DFT results

Calculations on TiSi2O6 (space group #9) with r²SCAN yield a unit-cell volume of 520.6 Å³, a number of formula units Z of 4 and a volume per atom of 14.46 Å³.
Calculations on NiCuAl (space group #47) with GGA-PBEsol yield a cell volume V of 127.0 Å³, a number of formula units Z of 3 and a volume per atom of 14.11 Å³.
With r²SCAN, we obtain for Li2Mn2OS2 (space group #139) a volume of the conventional unit cell (14 atoms) of 211.5 Å³.
With r²SCAN, we obtain for silver tellurite (space group #14) a volume of the unit cell of 366.2 Å³ and a number of formula units Z of 4.
With HSE06, we obtain for Ti4PbSiN2 (space group #187) a unit cell volume (8 atoms) of 107.7 Å³ and a volume per atom of 13.47 Å³.
With GGA-PBEsol, we obtain for MgInAlS4 (space group #82) a volume of the conventional unit cell (14 atoms) of 329.3 Å³ and a volume per atom of 23.52 Å³.
Calculations on MgCoO2 (space group P3m1) with LDA (remark: not the ground state) yield a volume of the conventional unit cell (Z = 1) of 43.76 Å³.
Calculations on Hf2ZrTiO8 (space group #1) with SevenNet-0 (machine-learned potential) yield a volume of the conventional unit cell (12 atoms) of 138.9 Å³.
Calculations on SrMn2P2 (space group #164) with r²SCAN (remark: doubtful: it relaxed to a cell whose proportions differ from the given one's by over 8%) yield a unit cell volume (5 atoms) of 110.6 Å³.
With PET-OMAD-S (machine-learned potential), we obtain for LiPtCdGa (space group #216) a unit cell volume of 247.0 Å³ and a number of formula units Z of 4.
Calculations on ScCr2B6 (space group Immm) with r²SCAN yield a volume of the conventional unit cell of 157.9 Å³ and a number of atoms in the cell of 18.
With r²SCAN, we obtain for Sc3TiC2 (space group #194) a unit cell volume of 195.0 Å³ and a number of formula units Z of 2.